Calculated properties

According to r2SCAN, Mg3V2O8 (#166) has a vibrational contribution to the entropy at 50 K of 5 J/(mol K), a vibrational contribution to the entropy at 100 K of 34 J/(mol K), a vibrational contribution to the entropy at 200 K of 120 J/(mol K), a vibrational contribution to the entropy at 298 K of 202 J/(mol K), a vibrational contribution to the entropy at 600 K of 387 J/(mol K) and a vibrational contribution to the entropy at 1000 K of 542 J/(mol K).